{"formula": "monoclinic silver scandium chloride AgScCl4", "sg": "C2/m", "xc": "r2SCAN+rVV10", "hole density-of-states effective mass [m₀]": 2.9, "Nv at 300 K [cm^-3]": 1.3e+20, "energy offset between the first and second valence bands [eV]": 0.76}